Simulation summary

[r2SCAN meta-GGA] SrRhIr [Fd-3m, No. 227], substitutionally disordered alloy: mean nearest neighbour distances (Rh–Rh) = 2.74 Å, mean nearest neighbour distances (Rh–Ir) = 2.72 Å, mean nearest neighbour distances (Ir–Ir) = 2.70 Å
[r2SCAN+U] CaVCrO4 [P21/c, No. 14], substitutionally disordered alloy: mean nearest neighbour distances (V–O) = 2.04 Å, mean nearest neighbour distances (Cr–O) = 2.02 Å